Simulation summary

r2SCAN meta-GGA gives TaS₂ (R3m) a flat-surface solar absorptance of 61 %, a plasmonic figure of merit −ε′/ε″ at 1550 nm of 4.29, a reflectance at 1550 nm of 71 %, a reflectivity difference ΔR between polarisations at λ = 1550 nm of 68 points and a plasma frequency anisotropy ω_p,mid/ω_p,max along the principal axes of 1.
rev-vdW-DF2 gives COS (R3m) an average volume per atom of 21 Å^3/atom.
r2SCAN+rVV10, harmonic gives NaAuTe (P6₃/mmc) (element: Na) a lowest Γ-point optical phonon frequency (r2SCAN, negative if imaginary) of -13 1/cm, a highest Γ-point phonon frequency without LO-TO splitting (r2SCAN) of 168 1/cm, a minimum r2SCAN phonon frequency at cell-doubling zone-boundary points (negative if imaginary) of 17 1/cm, a max. imag. phonon freq. (r2SCAN, listed as negative, 0 if none) of -13 1/cm and a r²SCAN maximum phonon frequency ω_max of 174 1/cm.
r2SCAN+rVV10 predicts that K₂Na₂BaSb₂ (P6̄m2) has a magnetic moment per atom of 0.0 Bohr magnetons per atom.